Simulation summary

- tetragonal UNi$_2$P$_2$ (space group #139): r²SCAN L* (CIELAB colour) 77, a* (CIELAB colour) 1, CIELAB b* 10, CIELAB chroma C* 10
- tetragonal NbW$_8$ (space group #139): r²SCAN imaginary dielectric function ε$_2$ (interband only) at 0.5 eV 28, imaginary dielectric function ε$_2$ (interband only) at 0.75 eV 27, imaginary dielectric function ε$_2$ (interband only) at 1 eV 26, imaginary dielectric function ε$_2$ (interband only) at 1.25 eV 28, imaginary dielectric function ε$_2$ (interband only) at 1.5 eV 28, imaginary dielectric function ε$_2$ (interband only) at 2 eV 25
- rhombohedral KRhSe$_2$ (space group #166): r²SCAN (remark: without LO-TO splitting) highest-frequency Γ mode without LO–TO splitting 230 cm^-1
- rhombohedral Rb$_3$Cu$_3$As$_2$ (space group #166): r2SCAN+rVV10 shear modulus of elasticity 11.2 GPa, E 29.5 GPa, negative ratio of transverse to axial strain 0.32, crystal density 4.71 g cm⁻³, bulk modulus 26.8 GPa, Ranganathan–Ostoja-Starzewski anisotropy index 2.9
- tetragonal Hf$_2$Pd$_2$GaSb (space group #122): r²SCAN (remark: signs depend on the cell's orientation) piezoelectric charge constant (d$_{14}$) -4.6 pC/N, piezoelectric charge constant (d$_{36}$) -4.0 pC/N
- trigonal ScIn$_2$N$_3$ (space group #164), under biaxial strain of -0.5% in the (0001) plane: HSE calculated minimum direct energy gap 2.247 eV
- monoclinic Ag$_3$Te$_2$ (space group #3), In$_{\mathrm{Ag}}$ (10-fold site), on 1 of 18 sublattice sites: r²SCAN substitutional energy -0.75 eV
- Na2AgCdCl5 (space group Cmc21): HSE calculated bandgap energy 4.03 eV
- rhombohedral La$_4$Ag$_2$InAl (space group #166): r²SCAN d ln M/d ln V -3.31, bulk modulus 50.2 GPa
- Zn4B6O13 (space group I-43m), interstitial O: r2SCAN with HSE06 band edges charge-state transition level (+/0) referenced to the VBM 1.10 eV, charge-state transition level (+/0) under the CBM 4.38 eV, charge-state transition level (0/−) referenced to the VBM 3.16 eV, charge-state transition level (0/−) under the CBM 2.32 eV, charge-state transition level (−/2−) referenced to the VBM 4.19 eV, charge-state transition level (−/2−) under the CBM 1.29 eV
- triclinic ScZrMn$_{17}$ (space group #1): r²SCAN 3d-projected electron count per Sc site in the occupied bands 1.9, centre of gravity of the occupied Sc 3d states with respect to the Fermi energy -1.71 eV, 4d-projected electron count per Zr site in the occupied bands 3.3, centre of gravity of the occupied Zr 4d states with respect to the Fermi energy -1.79 eV, 3d-projected electron count per Mn site in the occupied bands 5.6, centre of gravity of the occupied Mn 3d states with respect to the Fermi energy -3.25 eV
- monoclinic Ca$_2$CoScO$_6$ (space group #14): r2SCAN+U shifted to the HSE06 gap long-wavelength index of refraction 2.75, ion-clamped dielectric constant 7.55, refractive index at 589 nm 3.87, long-wavelength Δn 0.038, birefringence at 589 nm 0.194, photon energy hν at the 1 per micron onset of direct absorption 1.87 eV
- monoclinic Ag$_2$HgGeS$_4$ (space group #7), Al$_{\mathrm{Ge}}$, at the allowed chemical potentials that minimize its formation energy: r2SCAN with HSE06 band edges defect formation energy E^f for a mid-gap Fermi level 0.42 eV
- tetragonal MgRh$_2$Si (space group #123): r²SCAN 4d-projected electron count per Rh site in the occupied bands 8.6, centre of gravity of the occupied Rh 4d states with respect to the Fermi energy -3.24 eV, 3p-projected electron count per Si site in the occupied bands 2.7, centre of gravity of the occupied Si 3p states with respect to the Fermi energy -5.21 eV
- alpha-Al$_2$O$_3$ (space group #167), Cl$_{\mathrm{O}}$-Cl$_{\mathrm{O}}$ complex: HSE metastable charge-state transition level (2+/+) referenced to the VBM 7.23 eV, metastable charge-state transition level (2+/+) under the CBM 0.88 eV, metastable charge-state transition level (+/0) referenced to the VBM 6.92 eV, metastable charge-state transition level (+/0) under the CBM 1.19 eV
- orthorhombic AgCr(SeO$_3$)$_2$ (space group #33): r2SCAN+U shifted to the HSE06 gap photon energy hν at the 1 per micron onset of direct absorption 4.37 eV, calculated offset of the absorption onset above the band gap 0.50 eV, photon energy hν at the 10 per micron onset of direct absorption 5.09 eV, optical absorption coefficient for vertical transitions at a wavelength of 589 nm 0.00 per μm, limiting efficiency of a 0.5-micrometre-thick solar cell based on the direct absorption spectrum 0.0 %
- K2LiAlH6 (space group Fm-3m), neutral Li vacancy, 40-atom cell, from the pure elements: r²SCAN formation energy 3.07 eV
- hexagonal WFe$_2$ (space group #194): r2SCAN with spin–orbit coupling magnetocrystalline anisotropy energy per unit volume -4.64 MJ/m³, magnetic anisotropy ΔE -0.56 meV per magnetic atom, μ₀M_spin 1.56 T
- tetragonal SrCuSF (space group #129), (100) surface, terminated by SrCuSF over SrCuSF, from the bulk band edges: r²SCAN E$_{vac}$ − E$_{VBM}$ 3.55 eV
- famatinite-type Cu$_3$AsSe$_4$: PET-MAD-S 1.6 (machine-learned potential) mean atomic volume 21.4 Å³ per atom
- trigonal RbNaIrCl$_6$ (space group #149): r2SCAN+rVV10 mean atomic volume 29.8 Å³ per atom
- hexagonal HfCuZn (space group #187), neutral Cu$_{\mathrm{Hf}}$, 36-site supercell: GGA-PBEsol DOS within ~0.4 eV of E$_F$ 0.622 states/eV per atom
- rhombohedral In$_3$Ga$_4$P$_6$As (space group #160), under biaxial strain of +1% in the (0001) plane: GGA-PBEsol electron effective mass 0.07 m0
- tetragonal Y$_2$Ag$_7$O$_2$Br$_7$Cl$_2$ (space group #139): r²SCAN E 37 GPa